First-principles data

| Formula | Symmetry | Method | Drude plasma energy ħω_p [eV] |
|---|---|---|---|
| Li3CaMgGe4 | Amm2 | r2SCAN, from the optical spectrum | 6.13 |
| Ti3Si4 | Cmcm | r2SCAN, from the optical spectrum | 2.89 |
| Sc3Se4 | Cmmm | r2SCAN, from the optical spectrum | 3.40 |
| KTe2 | Imm2 | r2SCAN, from the optical spectrum | 3.88 |
| Pr3NiSn7 | Amm2 | r2SCAN, from the optical spectrum | 3.31 |
| Mn2Cu4Ga9 | P-3m1 | r2SCAN, from the optical spectrum | 4.66 |
| ScAg2In4 | I4/mmm | r2SCAN, from the optical spectrum | 5.28 |
| ZrTiCo | Pnma | r2SCAN, from the optical spectrum | 2.91 |